P₂TeS₆ [R3], substitutional As impurity at the S site, Wyckoff site 9b, x = 0, y = 0.68, z = 0.14, growth conditions minimizing the defect formation energy | r2SCAN+rVV10 with HSE06 band edges | formation energy in the -1 charge state with the Fermi level at the valence band maximum 2.46 eV
calcium gallium sulfide (CaGa₂S₄) [Fddd], Ga vacancy, 32h site at (0.09, 0.3, 0.25), under the most favorable growth conditions for the defect | r2SCAN with HSE06 band edges (remark: further charges may be stable) | formation energy in the +3 charge state with the Fermi level at the valence band maximum -0.47 eV | formation energy in the +2 charge state with the Fermi level at the valence band maximum 0.25 eV | formation energy in the +1 charge state with the Fermi level at the valence band maximum 0.80 eV | formation energy in the 0 charge state with the Fermi level at the valence band maximum 2.70 eV | formation energy in the -1 charge state with the Fermi level at the valence band maximum 4.11 eV | formation energy in the -2 charge state with the Fermi level at the valence band maximum 5.87 eV
MgCd₃Se₄ [P4̄3m], antisite Mg on the Cd sublattice, at the defect's most favorable μ limit | r2SCAN+rVV10 with HSE06 band edges | formation energy in the +2 charge state with the Fermi level at the valence band maximum 0.98 eV | formation energy in the 0 charge state with the Fermi level at the valence band maximum 0.02 eV
Mg2HgSe3 [Cc], La on Hg's site, in the growth that favours it most | r2SCAN+rVV10 with HSE06 band edges (remark: further charges may be stable) | formation energy in the +1 charge state with the Fermi level at the valence band maximum 0.18 eV | formation energy in the -1 charge state with the Fermi level at the valence band maximum 4.60 eV
bismuth triselenide (Bi₂Se₃) [C2/m], antisite Se on the Bi sublattice, 4i site, fractional coordinates 0.23, 0, 0.7, growth regime where this defect forms most readily | r2SCAN+rVV10 with HSE06 band edges | formation energy in the +1 charge state with the Fermi level at the valence band maximum 0.67 eV | formation energy in the -1 charge state with the Fermi level at the valence band maximum 2.05 eV
CdSiAsP [Cc], antisite As on the P sublattice, at the defect's most favorable μ limit | r2SCAN with HSE06 band edges | formation energy in the +1 charge state with the Fermi level at the valence band maximum 0.50 eV | formation energy in the 0 charge state with the Fermi level at the valence band maximum 0.02 eV
CaLu₂O₄ [Pnma], O vacancy, 4c site (0.49, 0.25, 0.29), most favorable growth conditions for this defect | r2SCAN with HSE06 band edges (remark: further charges may be stable) | formation energy in the +2 charge state with the Fermi level at the valence band maximum -6.44 eV | formation energy in the +1 charge state with the Fermi level at the valence band maximum -3.41 eV | formation energy in the 0 charge state with the Fermi level at the valence band maximum 0.59 eV
rhombohedral samarium oxide fluoride, H interstitial, at the defect's most favorable μ limit | r2SCAN with HSE06 band edges | formation energy in the +1 charge state with the Fermi level at the valence band maximum -1.71 eV | formation energy in the -1 charge state with the Fermi level at the valence band maximum 5.52 eV
half-Heusler LaPdBi, substitutional Sn impurity at the Bi site, at the defect's most favorable μ limit | r2SCAN+rVV10 with HSE06 band edges | formation energy in the 0 charge state with the Fermi level at the valence band maximum 0.20 eV | formation energy in the -1 charge state with the Fermi level at the valence band maximum 0.21 eV
post-perovskite magnesium metagermanate [Cmcm], antisite Ge on the Mg sublattice, at the defect's most favorable μ limit | r2SCAN with HSE06 band edges (remark: further charges may be stable) | formation energy in the +2 charge state with the Fermi level at the valence band maximum -4.15 eV | formation energy in the +1 charge state with the Fermi level at the valence band maximum -1.23 eV
SbAs₃Se₆ [P2₁/m], Se vacancy, 2e (0.98, 0.25, 0.63), under optimal growth conditions for forming this defect | r2SCAN+rVV10 with HSE06 band edges (remark: further charges may be stable) | formation energy in the +2 charge state with the Fermi level at the valence band maximum 0.21 eV | formation energy in the +1 charge state with the Fermi level at the valence band maximum 0.95 eV | formation energy in the 0 charge state with the Fermi level at the valence band maximum 1.28 eV
AgCu₂PS₄ [Pmn2₁], S vacancy, Wyckoff site 4b, x = 0.22, y = 0.66, z = 0.63, growth conditions minimizing the defect formation energy | r2SCAN with HSE06 band edges (remark: further charges may be stable) | formation energy in the 0 charge state with the Fermi level at the valence band maximum 1.12 eV
double perovskite lanthanum zinc titanate, substitutional Mg impurity at the La site, at the defect's most favorable μ limit | r2SCAN with HSE06 band edges | formation energy in the +1 charge state with the Fermi level at the valence band maximum 2.37 eV | formation energy in the -1 charge state with the Fermi level at the valence band maximum 3.60 eV
HgBeTe2 [I-42d], interstitial Be, in the growth that favours it most | r2SCAN+rVV10 with HSE06 band edges (remark: further charges may be stable) | formation energy in the +2 charge state with the Fermi level at the valence band maximum 0.98 eV | formation energy in the +1 charge state with the Fermi level at the valence band maximum 1.90 eV | formation energy in the 0 charge state with the Fermi level at the valence band maximum 2.46 eV
MgBeSn₂As₄ [I4̄], H interstitial, at the defect's most favorable μ limit | r2SCAN+rVV10 with HSE06 band edges | formation energy in the +1 charge state with the Fermi level at the valence band maximum 1.02 eV | formation energy in the 0 charge state with the Fermi level at the valence band maximum 2.14 eV | formation energy in the -1 charge state with the Fermi level at the valence band maximum 2.75 eV
Bi25GaO39 [P1], Cl on O's site, site 1a at 0.16 1.0 0.71, in the growth that favours it most | r2SCAN with HSE06 band edges | formation energy in the +1 charge state with the Fermi level at the valence band maximum -0.70 eV | formation energy in the 0 charge state with the Fermi level at the valence band maximum 2.39 eV | formation energy in the -1 charge state with the Fermi level at the valence band maximum 4.99 eV